compound  symmetry  theory  computed E_gap [eV]
Na5CuO2Te  P4/mmm  HSE  2.7